Task: estimate the r²SCAN result for Ni2AuSn4 [R-3m].
Answer: energy above hull 0.0 meV/atom, cohesive energy 3.86 eV/atom, states at Fermi level 0.36 per eV per atom, unenhanced Sommerfeld coefficient 5.95 mJ/(mol K²), density 9.51 g/cm³ and formation energy with spin-orbit coupling -0.182 eV/atom